DFT results

| Compound | Symmetry | System | Theory | Remark | Result | measured |
|---|---|---|---|---|---|---|
| CuGa2AsTe2 | I-4m2 | - | r²SCAN+rVV10 shifted to the HSE06 gap | - | theoretical onset–gap separation (E_onset − E_gap) 0.06 eV; lowest photon energy with direct absorption coefficient α_dir ≥ 10 μm⁻¹ 1.88 eV; 589 nm absorption coefficient due to k-conserving transitions 16 per μm; photovoltaic efficiency limit of a 0.5 μm film from direct optical transitions 28.2 % | - |
| rock-salt NaF | Fm-3m | - | DFT-r2SCAN | - | ∂Eg/∂p 106 meV/GPa; theoretical band gap volume deformation potential -5.80 eV; theoretical V(∂Eg^dir/∂V) -5.80 eV; B 54.5 GPa | bulk modulus 48.2 GPa (298 K, adiabatic, from single-crystal elastic constants, ultrasonic) |
| double perovskite Ca2FeSbO6 | - | (0 1 0) facet, terminated by 2 O, with Ca beneath | r²SCAN+U | - | Δz of surface O (positive away from the slab center) -0.19 Å | - |
| Mo10Si5P | I422 | - | DFT-r2SCAN | - | electrical resistivity of a square nanowire 8 nm wide at 300 K (r2SCAN, with any SOC correction) 81.1 μΩ-cm; τ_Drude (300 K, r2SCAN, SOC-corrected where applicable) 6.1 fs; electrical resistivity due to phonon scattering at 77 K in the Ziman approximation, using r2SCAN with any correction for spin-orbit interaction 8.23 μΩ-cm; plasma frequency (r2SCAN, with any SOC correction) 3.52 eV; temperature coefficient of the phonon-limited resistivity at 300 K (r2SCAN, with any spin-orbit correction) 0.377 % per K; r2SCAN electrical resistivity anisotropy ratio (max/min, including any SOC correction) 1.09 | - |
| MgPSeS2 | C2/m | hole carriers | HSE06+SOC | - | thermopower at 300 K for a doping level of 1e+18 cm⁻³ 598 μV K⁻¹; thermopower at 300 K for a doping level of 1e+19 cm⁻³ 401 μV K⁻¹; thermopower at 300 K for a doping level of 1e+20 cm⁻³ 216 μV K⁻¹; thermopower at 300 K for a doping level of 1e+21 cm⁻³ 73 μV K⁻¹ | - |
| WSi2O6 | C2/c | - | Boltzmann equation in r²SCAN+U | without scattering by spins | κ_lat anisotropy ratio (max/min) at 300 K from BTE calculations using r2SCAN with a Hubbard U correction 1.83; lowest directional κL at 300 K (r2SCAN+U, phonon BTE) 4.22 W/mK; r2SCAN+U direction-averaged lattice thermal conductivity κL at 300 K 5.70 W/mK | - |
| Pd5Cu3 | Fmmm | - | DFT-r2SCAN | - | ε′(633 nm) -12; absorptive part ε2 of the complex permittivity for 633 nm light 18 | - |
| C5H5BF4KNO | Pbcm | - | r²SCAN+rVV10 | - | first moment of the normalized fluorine partial phonon density of states 330 1/cm | - |
| Ca5Al4 | C2/m | - | DFT-r2SCAN | - | imaginary part of the dielectric constant due to interband transitions at 3 eV 5.4; imaginary part of the dielectric constant due to interband transitions at 5 eV 4.8 | - |
| Ca7Ge6 | Pnma | - | DFT-r2SCAN | - | B 45.6 GPa | - |
| BaSn | I41/amd | - | DFT-r2SCAN | - | imaginary part of the dielectric constant due to interband transitions at 3 eV 13; imaginary part of the dielectric constant due to interband transitions at 5 eV 5.1 | - |
| calcium thioaluminate (CaAl2S4) | Cccm | T = 300 K | DFT-r2SCAN | - | median mean free path of heat-carrying phonons 8.9 nm; κ-weighted median phonon speed 3.0 km/s; median heat-carrier lifetime 3.4 ps | - |
| Pd2InBi | P4/mmm | - | DFT-r2SCAN | - | size of the In NMR quadrupolar coupling CQ 110 MHz; In NQR frequency ν_NQR (highest line) 18.3 MHz; EFG Vzz (Bi) 1.17 ×10²¹ V/m²; electric field gradient asymmetry η at the bismuth nucleus 0.00; size of the Bi NMR quadrupolar coupling CQ 11.9 MHz; Bi NQR frequency ν_NQR (highest line) 1.99 MHz | - |
| Ca3Ag5Al6 | Pmmn | - | DFT-r2SCAN | - | D(EF) 0.38 per eV per atom | - |
| CoCr2Se4 | C2/m | - | r²SCAN+DMFT at 600 K with no U on the anions and a fixed double counting | as a metal, which may be false | T_vis of a 10 nm metal film from DMFT 35 %; paramagnetic gap from the DMFT optics calculation 0.0 eV; conductivity spectral weight from 0 to 0.5 eV in DMFT, normalised to its band-theory value 55 %; α_DMFT(λ = 5000 nm) 17.4 per μm; reflectance at a wavelength of 5000 nm from dynamical mean-field theory 75 %; solar-weighted absorptance of a smooth, flat surface from dynamical mean-field theory 56 % | - |
| Ba2CaPt2 | P4/mbm | - | DFT-r2SCAN | - | size of the Ca NMR quadrupolar coupling CQ 2.15 MHz; Ca NQR frequency ν_NQR (highest line) 0.461 MHz | - |
| CuInTeO6 | P42nm | - | DFT-r2SCAN | - | ΔE to next VB (same spin) 0.21 eV | - |
| CsThS2F | P21/m | - | r²SCAN+rVV10 | - | average atomic basin volume of cesium from Bader analysis 38.0 Å³; average atomic basin volume of thorium from Bader analysis 20.9 Å³; average atomic basin volume of sulfur from Bader analysis 36.7 Å³; average atomic basin volume of fluorine from Bader analysis 18.2 Å³ | - |
| LaPt3Ga4 | P4/mmm | - | DFT-r2SCAN | - | shear modulus of elasticity 24.4 GPa; E 68.7 GPa; Poisson ratio 0.41; mass density 11 g/cc; B 128 GPa; AU 1.1 | - |
| cubic Cr (110) on cubic V3Sn (110) | - | - | r²SCAN+rVV10 | - | work of separation per unit area 5.37 J m⁻²; minimum distance across the interface d_min 2.30 Å; ΔΦ (Cr relative to V3Sn) 1.24 eV | - |
| Rb4SnO3 | Pbca | - | HSEsol | - | net magnetic moment μ 0.0 μ_B/atom | - |
| TlLaCl4 | Pnma | - | r²SCAN+rVV10 | - | formation energy -2.3 eV/atom | - |
| Nb2SiO5 | P-1 | - | r²SCAN+rVV10 | - | theoretical min. direct gap 0.28 eV | - |
| Y3RhIr2Ga2Sn | Amm2 | 119Sn Mössbauer spectroscopy | DFT-r2SCAN | - | tin isomer shift referenced to SnO2 or CaSnO3 1.71 mm/s; Sn quadrupole splitting 0.07 mm/s; EFG Vzz (Sn) -0.76 ×10²¹ V/m²; electric field gradient asymmetry η at the tin nucleus 0.51 | - |